Calculated properties

cubic scandium ruthenium boride (Sc2Ru6B) [Fm-3m] by PBEsol+DMFT → electronic specific-heat coefficient γ 34.362 mJ/(mol K²)
rhombohedral platinum copper silicide (Pt2CuSi4) [R-3m] by r2SCAN meta-GGA → energy above hull (E_hull) 77 meV/atom, atomisation energy per atom 5.18 eV per atom, N(E_F) 0.32 per eV per atom, bare linear specific-heat coefficient γ_b 5.32 mJ/(mol K²), mass density 8.66 g cm⁻³, formation energy with SOC -0.332 eV per atom
amorphous 57.1SiO2·26.4La2O3·16.4Al2O3 by r2SCAN+rVV10 (remark: a learned potential made the glass) → vibrational entropy S_vib at 300 K 2.18 k_B per atom, vibrational zero-point energy 82.8 meV/atom
amorphous Zr44Hf25Ti25Ta6 oxide by r2SCAN+rVV10 (remark: a learned potential made the glass) → vibrational entropy S_vib at 300 K 2.25 k_B per atom, vibrational zero-point energy 70.3 meV/atom
orthorhombic hafnium palladium antimonide (HfPd8Sb2) [Immm] by r2SCAN meta-GGA → energy above hull (E_hull) 33 meV/atom, atomisation energy per atom 4.60 eV per atom, N(E_F) 0.34 per eV per atom, bare linear specific-heat coefficient γ_b 8.8 mJ/(mol K²), mass density 11.35 g cm⁻³, formation energy with SOC -0.568 eV per atom
monoclinic Co-Sn compound CoSn2 [C2/m] by r2SCAN meta-GGA → energy above hull (E_hull) 144 meV/atom, atomisation energy per atom 3.61 eV per atom, N(E_F) 0.40 per eV per atom, bare linear specific-heat coefficient γ_b 2.85 mJ/(mol K²), mass density 8.46 g cm⁻³, formation energy with SOC 0.147 eV per atom
RuCuGa2 [Cmme] by r2SCAN meta-GGA → energy above hull (E_hull) 45 meV/atom, atomisation energy per atom 4.25 eV per atom, N(E_F) 0.31 per eV per atom, bare linear specific-heat coefficient γ_b 2.92 mJ/(mol K²), mass density 9.43 g cm⁻³
tetragonal Sr-Mg-Ga-Sn compound SrMgGaSn2 [I-4m2] by r2SCAN meta-GGA → energy above hull (E_hull) 85 meV/atom, atomisation energy per atom 2.96 eV per atom, N(E_F) 0.33 per eV per atom, bare linear specific-heat coefficient γ_b 3.90 mJ/(mol K²), mass density 5.12 g cm⁻³, formation energy with SOC -0.386 eV per atom
BiMnO3 [C2/c] by r2SCAN+U → vibrational entropy S_vib at T = 50 K 12.0 J/(mol K), vibrational entropy S_vib at T = 100 K 35.0 J/(mol K), vibrational entropy S_vib at T = 200 K 80.0 J/(mol K), vibrational entropy S_vib at T = 298 K 117.5 J/(mol K), vibrational entropy S_vib at T = 600 K 195.5 J/(mol K), vibrational entropy S_vib at T = 1000 K 257.0 J/(mol K)
orthorhombic molybdenum iron boride (MoFeB) [Cmcm] by r2SCAN meta-GGA → energy above hull (E_hull) 54 meV/atom, atomisation energy per atom 5.82 eV per atom, N(E_F) 0.43 per eV per atom, bare linear specific-heat coefficient γ_b 3.06 mJ/(mol K²), mass density 8.31 g cm⁻³
orthorhombic RbH2PO2 [Pnma] by r2SCAN meta-GGA → molar heat capacity at constant volume at 50 K 40.8 J/(mol K), molar heat capacity at constant volume at 100 K 63.0 J/(mol K), molar heat capacity at constant volume at 200 K 76.8 J/(mol K), molar heat capacity at constant volume at 298 K 87.6 J/(mol K), molar heat capacity at constant volume at 600 K 114.6 J/(mol K), molar heat capacity at constant volume at 1000 K 131.4 J/(mol K)
trigonal MgBeMn2Ga4Mo3O16 [P3m1] by harmonic phonons (r2SCAN, with PBEsol+U's Born charges) → band-edge frequency ratio f_upper/f_lower of the first phononic bandgap calculated with r2SCAN (1 if no gap exists) 1.03, zero-point energy E_ZP from r2SCAN phonons 74.8 meV/atom, r2SCAN vibrational entropy at 298 K 432 J/(mol K), r²SCAN-calculated harmonic lattice heat capacity C_v at 298 K 489 J/(mol K)
trigonal potassium silver cadmium bromide (K3Ag2CdBr9) [P-3m1] by r2SCAN+rVV10 → energy above hull (E_hull) 58 meV/atom, atomisation energy per atom 2.68 eV per atom, N(E_F) 0.21 per eV per atom, bare linear specific-heat coefficient γ_b 7.5 mJ/(mol K²), mass density 4.20 g cm⁻³
cubic LuCu6O8I [Fm-3m] by r2SCAN meta-GGA → energy above hull (E_hull) 0.0 meV/atom, atomisation energy per atom 4.46 eV per atom, N(E_F) 0.22 per eV per atom, bare linear specific-heat coefficient γ_b 8.2 mJ/(mol K²), mass density 6.91 g cm⁻³, formation energy with SOC -1.224 eV per atom
A15 Fe by PBEsol+DMFT → electronic specific-heat coefficient γ 37.55 mJ/(mol K²); vs lab value: Fe (α, Im-3m): Sommerfeld coefficient = 5.02 mJ/(mol K²) (low-temperature heat capacity)
orthorhombic copper rhodium fluoride (Cu2RhF6) [Pnnm] by r2SCAN meta-GGA → vibrational entropy S_vib at T = 50 K 21.6 J/(mol K), vibrational entropy S_vib at T = 100 K 70.2 J/(mol K), vibrational entropy S_vib at T = 200 K 162.9 J/(mol K), vibrational entropy S_vib at T = 298 K 234.9 J/(mol K), vibrational entropy S_vib at T = 600 K 378.9 J/(mol K), vibrational entropy S_vib at T = 1000 K 490.5 J/(mol K)